LiIn in Fd-3m, no. 227 / r²SCAN / conventional cell volume: 316.9 Å³ / number of formula units Z: 8 / volume per atom: 19.81 Å³
CaCu2SiSe4 in I-42m, no. 121 / r2SCAN+D3(BJ)-ATM / conventional cell volume: 362.8 Å³ / number of formula units Z: 2 / volume per atom: 22.67 Å³
tantalum (Ta) in Fm-3m, no. 225 / r²SCAN / conventional cell volume (4 atoms): 74.73 Å³
VNi2Zn3 in P4/mmm, no. 123 / r²SCAN / conventional cell volume (Z = 1): 73.06 Å³ / volume per atom: 12.18 Å³
Zr5NbB5 in C2/m / HSE03 / conventional cell volume: 333.8 Å³ / number of atoms in the cell: 22 / volume per atom: 15.17 Å³
HfZnIn in P-6m2 / r²SCAN / conventional cell volume: 57.09 Å³ / number of formula units Z: 1
Y3Si5 in Fdd2, no. 43 / r²SCAN / conventional cell volume: 1291 Å³ / number of formula units Z: 8 / volume per atom: 20.17 Å³
ZrTiSnS6 in Cm, no. 8 / MACE-MPA-0+D3(BJ) (machine-learned potential) / conventional cell volume (18 atoms): 379.0 Å³